Computed values

## ordered Ge<sub>0.8</sub>Sn<sub>0.2</sub>Se<sub>0.4</sub>Te<sub>0.6</sub> [R3m, #160]
PBEsol results
V/N: 25.2 Å³/atom

## RbK2HgF6 [P21/c]
r²SCAN results
effective mass of holes in the b direction: 35 m_e

## IrScLiSb [F-43m, #216]
r²SCAN results
V/N: 16.5 Å³/atom

## Ni<sub>13</sub>Tb<sub>3</sub>B<sub>2</sub> [P6/mmm, #191]
r²SCAN results
imaginary part of the interband dielectric function at 3 eV: 12
imaginary part of the interband dielectric function at 5 eV: 6.8

## melt-quenched amorphous Te-Sb (35 at.% Sb, balance Te)
r2SCAN+rVV10 results
remark: a learned potential made the glass
dens.: 5.898 g/cm³
Young modulus: 20.973 GPa
average number of nearest neighbors per atom: 2.672
formation energy E<sub>f</sub>: 0.011 eV atom⁻¹

## InFe<sub>2</sub>Y<sub>2</sub> [Cmmm, #65]
optPBE-vdW results
V/N: 21.0 Å³/atom

## Ni<sub>2</sub>GeB<sub>2</sub>O<sub>6</sub> [R-3, #148], (01-15) slab, top layer O, then NiBO<sub>2</sub>
r2SCAN+U+rVV10 results
surface energy per unit area: 0.47 J/m^2

## Cu2InAlS4 [I-4], holes
r2SCAN with spin–orbit coupling results
remark: The undoped crystal's own electrons and holes change the coefficient by 10 μV/K or more up to 10¹⁸ per cm³ at 900 K, and the second set's often at heavier doping and lower temperature too. Those values hang on the gap, and on giving electrons and holes the same relaxation time. r2SCAN usually makes a gap too narrow. HSE06 gives these bands a gap of 2.06 eV
S (600 K, doping 1e+18 cm⁻³): 758 μV K⁻¹
S (600 K, doping 1e+19 cm⁻³): 560 μV K⁻¹
S (600 K, doping 1e+20 cm⁻³): 364 μV K⁻¹
S (600 K, doping 1e+21 cm⁻³): 179 μV K⁻¹

## Gd2ZrO5 [Cmcm]
HSE06 results
computed band gap: 5.48 eV

## CrZnCs<sub>2</sub>S<sub>4</sub> [Fddd, #70]
r2SCAN+rVV10 results
conduction-band effective mass along a: 3.4 m_e
electron effective mass along b: 7.1 m_e

## PdRhCa<sub>4</sub> [C2/c, #15]
r²SCAN results
DOS at the Fermi level: 0.45 per eV per atom

## SnAu<sub>6</sub>Ca [P-1, #2]
r²SCAN results
electric field gradient V<sub>zz</sub> at Ca: 1.36 ×10²¹ V/m²
Ca quadrupolar asymmetry parameter η<sub>Q</sub>: 0.87
Ca NQCC (absolute value): 1.34 MHz
highest zero-field quadrupole resonance frequency of the Ca nuclei: 0.265 MHz
electric field gradient V<sub>zz</sub> at Sn: 14.8 ×10²¹ V/m²
Sn quadrupolar asymmetry parameter η<sub>Q</sub>: 0.91

## Bi<sub>2</sub>MgCs<sub>4</sub> [I4/mcm, #140], (100) slab
r²SCAN results
surface energy per unit area: 0.11 J/m^2

## Al<sub>2</sub>Ir<sub>3</sub>Ta [P4/mmm, #123]
SCAN results
density of states N(E) averaged over approximately E<sub>F</sub> ± 0.4 eV: 0.287 states/eV per atom

## VP5O15 [P21/m]
r2SCAN+rVV10 results
V/N: 13.6 Å³/atom

## AlPS4 [P-42c], F on S's site
r2SCAN+rVV10 with HSE06 band edges results
unpaired electron count at charge +1: 0.00
unpaired electron count at charge 0: 1
unpaired electron count at charge -1: 0.00